Task: estimate the r²SCAN result for Ba2AuGe (space group Cmcm).
Answer: K0 26 GPa

Q: What does r²SCAN give for LaPd4Te2 (space group P42/mnm)?
A: The K0 is 113 GPa.

Q: What does PET-MAD-S 1.6 (machine-learned potential) give for Ca2HgCuP2 (space group P-6m2)?
A: The K0 is 63 GPa.

Task: estimate the r2SCAN+rVV10 result for Cu6PtTe6 (space group P-31m).
Answer: K0 60 GPa

Q: What does GGA-PBEsol give for La3Y3In2GaGe3 (space group C2)?
A: The K0 is 66 GPa.

Q: What does r²SCAN give for YAuZn2 (space group Cmcm)?
A: The K0 is 96 GPa.

Q: What does r²SCAN give for Ba3Sc4O9 (space group R-3m)?
A: The K0 is 131 GPa.

Q: What does r²SCAN give for Y2MnNi2Si5 (space group Ibam)?
A: The K0 is 122 GPa.

Q: What does r²SCAN give for NaLi5Cu3Sn3 (space group P3m1)?
A: The K0 is 42 GPa.

Task: estimate the r²SCAN result for caesium hexafluoroiridate(IV) (Cs2IrF6) (space group P-3m1).
Answer: K0 25 GPa

Task: estimate the r²SCAN result for Ba2MgZn3Si4 (space group P-4m2).
Answer: K0 62 GPa

Q: What does GGA-PBEsol give for LiVTe2 (space group P63/mmc) (using the LiNbTe2 cell parameters)?
A: The K0 is 42 GPa.